crystal, space group, theory, "area-weighted surface energy of the Wulff shape (MLIP-relaxed slabs, no DFT relaxation) [J/m²]", "area fraction of the dominant facet family in the Wulff shape (MLIP-relaxed slabs, no DFT relaxation) [%]", flatness of the Wulff polyhedron based on surface slabs relaxed only with a machine-learned force field, elongation of the Wulff polyhedron based on surface slabs relaxed by a machine-learned force field instead of DFT, sphericity Ψ of the Wulff construction from slabs optimized with a machine-learned interatomic potential and not with DFT
palladium metaarsenate, P-31m, "a learned potential, on slabs that it relaxed and DFT didn't", 1.179, 67, 1.38, 1, 0.92